First-principles data

Calculations on monoclinic AlPoBr in P2₁/c, monoclinic (T/K = 600) with r2SCAN+rVV10 yield a frequency below which phonons contribute 50% of κ_L of 24 cm⁻¹ and a frequency below which phonons contribute 90% of κ_L of 252 cm⁻¹.
With DFT-r2SCAN, we obtain for trigonal IrGaLaO₆ in P3̄1c, trigonal (T/K = 600) a frequency below which phonons contribute 50% of κ_L of 56 cm⁻¹ and a frequency below which phonons contribute 90% of κ_L of 168 cm⁻¹.
With r2SCAN+rVV10, we obtain for chalcostibite copper antimony disulphide in Pnma, orthorhombic (T/K = 300) a frequency below which phonons contribute 50% of κ_L of 37 cm⁻¹ and a frequency below which phonons contribute 90% of κ_L of 71 cm⁻¹.
Calculations on triclinic Fe₁₄O₁₅ in P1̄, triclinic (T/K = 300) with r2SCAN+U yield a frequency below which phonons contribute 50% of κ_L of 67 cm⁻¹ and a frequency below which phonons contribute 90% of κ_L of 167 cm⁻¹.